Computed values

At the r2SCAN level, In3AlP4 (Pmm2) shows a volume of the conventional unit cell of 194.5 Å³ and a number of atoms in the cell of 8.
According to rev-vdW-DF2, Ti3Pd5 (P4/mmm) has a volume of the conventional unit cell (8 atoms) of 122.9 Å³ and a volume per atom of 15.36 Å³.
According to MACE-MPA-0 (machine-learned potential), body-centered tetragonal indium (remark: doubtful: it relaxed to a cell whose proportions differ from the given one's by over 8%) has a volume of the conventional unit cell of 54.42 Å³ and a number of atoms in the cell of 2.
According to r2SCAN, Cu7GaAl6O14 (C2/m) has a volume of the conventional unit cell of 562.2 Å³, a number of formula units Z of 2 and a volume per atom of 10.04 Å³.
At the MACE-MPA-0 (machine-learned potential) level, Mg2AsBr (R-3m) shows a volume of the conventional unit cell (hexagonal axes, Z = 3) of 281.0 Å³.
At the r²SCAN-L level, LaZrPd6 (P4/mmm) shows a volume of the conventional unit cell (Z = 1) of 140.5 Å³.
According to r2SCAN, SrPdGe (P2_13) has a volume of the conventional unit cell (Z = 4) of 292.1 Å³.
At the MACE-MPA-0 (machine-learned potential) level, In5GaAl2O12 (P1) shows a volume of the conventional unit cell of 237.4 Å³, a number of formula units Z of 1 and a volume per atom of 11.87 Å³.
At the HSE06 level, FrLaO2 (P3121) shows a volume of the conventional unit cell of 331.9 Å³ and a number of atoms in the cell of 12.
At the r2SCAN level, ZrNb3Ti4Ge4 (Amm2) shows a volume of the conventional unit cell of 402.3 Å³, a number of atoms in the cell of 24 and a volume per atom of 16.76 Å³.
At the r²SCAN+U level, Ni3NbO6 (Pbcn) shows a volume of the conventional unit cell of 829.6 Å³ and a number of atoms in the cell of 80.
At the r²SCAN+D3(BJ) level, TlGaSTe (P3m1) shows a volume of the conventional unit cell of 231.2 Å³ and a number of atoms in the cell of 8.